First-principles data

DFT (PBEsol) gives rhombohedral MgZn$_{6}$Se$_{5}$Te$_{2}$ (R3m, #160) a conventional cell volume (hexagonal axes) of 1029 Å³ and a number of atoms in the cell of 42.